Simulation summary

r2SCAN+rVV10 run on orthorhombic ScGaTe3 [Pnma] (remark: without LO-TO splitting) finished: highest phonon wavenumber at q = 0 (without LO–TO splitting) = 259 cm^-1
DFT (r2SCAN) run on Ca2CuZnO4 [P4/mmm] (remark: without LO-TO splitting) finished: highest phonon wavenumber at q = 0 (without LO–TO splitting) = 771 cm^-1
DFT (r2SCAN) run on triclinic CuRuF6 [P-1] (remark: without LO-TO splitting) finished: highest phonon wavenumber at q = 0 (without LO–TO splitting) = 603 cm^-1
MACE-MPA-0 (machine-learned potential) run on hexagonal IrRh [P-6m2] (remark: without LO-TO splitting) finished: highest phonon wavenumber at q = 0 (without LO–TO splitting) = 221 cm^-1